r²SCAN run on tetragonal La₂MgSnC [P4/mmm] finished: hull distance = 58 meV atom⁻¹, cohesive energy of the solid = 4.59 eV atom⁻¹, electronic DOS g(E_F) = 0.16 per eV per atom, band value of the electronic specific heat coefficient = 1.85 mJ/(mol K²), calculated density = 5.72 g/cc, formation enthalpy with spin-orbit coupling = -0.503 eV atom⁻¹
r²SCAN run on orthorhombic CaCu₂In₅ [Immm] finished: hull distance = 63 meV atom⁻¹, cohesive energy of the solid = 2.94 eV atom⁻¹, electronic DOS g(E_F) = 0.25 per eV per atom, band value of the electronic specific heat coefficient = 4.80 mJ/(mol K²), calculated density = 6.90 g/cc